Calculated properties

With DFT-r2SCAN, we obtain for a neutral Zn vacancy in Li16Zn8Al16Se37S2 (P1) (Zn-rich) a formation energy of -0.02 eV. Calculations on ZrAl3-type Pd3In (I4/mmm) with DFT-r2SCAN yield an average interband ε₂ between 800 and 2500 nm of 57. With DFT-HSE06, we obtain for CdMg₃S₂Te₂ (Pm) a mean distance between the magnesium site and the 4 closest atoms of 2.641 Å. With DFT-r2SCAN, we obtain for BaScO(AsO₄) (C2/c) a slope of Eg versus pressure of 16.8 meV/GPa, a calculated band-gap deformation potential dE_g/d ln V of -1.59 eV, a calculated aV (lowest direct gap) of -1.28 eV and a bulk modulus of elasticity of 94.6 GPa.